RuCoGeSi (P2₁, no. 4) | SevenNet-l3i5 (machine-learned potential) | unit cell volume 103.8 Å³ | number of formula units Z 2 | volume per atom 12.98 Å³
Fe₃GaC₂ (P6₃/mmc, no. 194) | PET-OMat-S (machine-learned potential) | unit cell volume 117.7 Å³ | number of atoms in the cell 12
NaClF₂ (R-3m, no. 166) | DFT-PBEsol | cell volume (hexagonal axes) 205.5 Å³ | number of formula units Z 3
ScLuTe₃ (Cmc2₁, no. 36) | r2SCAN+D3(BJ) | unit cell volume 637.2 Å³ | number of atoms in the cell 20
Hf₂Pb (I4/mcm, no. 140) | DFT-HSE06 | volume of the conventional unit cell 276.8 Å³ | number of atoms in the cell 12
ScBN₂ (P-3m1, no. 164) | rev-vdW-DF2 | unit cell volume 79.19 Å³ | number of atoms in the cell 8
Li₂ZrN₂ (R-3m, no. 166) | DFT-r2SCAN | cell volume V (hexagonal axes) 157.2 Å³ | number of formula units Z 3 | volume per atom 10.48 Å³
CdZnSSe (Pmn21) | MACE-MPA-0 (machine-learned potential) | unit cell volume 200.1 Å³ | number of formula units Z 2 | volume per atom 25.02 Å³
GaAl₅P₆ (Pmm2, no. 25) | MACE-MPA-0 (machine-learned potential) | unit cell volume 248.7 Å³ | number of formula units Z 1
CaRh4P3 (P4/mmm) | DFT-PBEsol | unit cell volume 117.7 Å³ | number of formula units Z 1
V₃PdZn₈ (P4/mmm, no. 123) | MACE-MPA-0 (machine-learned potential) (remark: not the ground state) | conventional cell volume 171.6 Å³ | number of atoms in the cell 12
Zr₈Co₂NiPd (P422, no. 89) | DFT-r2SCAN | cell volume (Z = 1) 224.4 Å³
FeV₂Se₄ (C2/m, no. 12) | DFT-r2SCAN | cell volume 270.5 Å³ | number of atoms in the cell 14 | volume per atom 19.32 Å³
AgGeAsO₆ (P312, no. 149) | DFT-r2SCAN | cell volume 94.32 Å³ | number of formula units Z 1
Lu₂O₃ (R-3c, no. 167) | DFT-PBEsol | cell volume (hexagonal axes) 402.7 Å³ | number of formula units Z 6
BaCaAlAu₂ (I-4m2, no. 119) | PET-OMAD-S (machine-learned potential) | unit cell volume (10 atoms) 255.1 Å³ | volume per atom 25.51 Å³
Mg₄AgSb₃ (R3m, no. 160) | r2SCAN+rVV10 | volume of the unit cell (hexagonal axes) 596.6 Å³ | number of formula units Z 3
CoPt₃Cu₄ (P-1, no. 2) | r2SCAN+rVV10 | unit cell volume (8 atoms) 104.3 Å³ | volume per atom 13.03 Å³
Ba (Fm-3m) | optB86b-vdW | conventional cell volume (4 atoms) 234.2 Å³
Sr₂HfZrO₆ (P2₁/c, no. 14) | DFT-r2SCAN | volume of the unit cell 275.4 Å³ | number of formula units Z 2
CaRh₂C₂ (Fddd, no. 70) | DFT-PBEsol | unit cell volume 534.2 Å³ | number of atoms in the cell 40 | volume per atom 13.36 Å³
CaZn₂As₂ (P-3m1, no. 164) | r2SCAN+rVV10 | cell volume 102.6 Å³ | number of atoms in the cell 5
Ba3Cr2MnO9 (C2) | PBE+U | cell volume 407.4 Å³ | number of formula units Z 2 | volume per atom 13.58 Å³
CrV2CSi (Cmcm) | DFT-PBE | unit-cell volume 230.2 Å³ | number of formula units Z 4 | volume per atom 11.51 Å³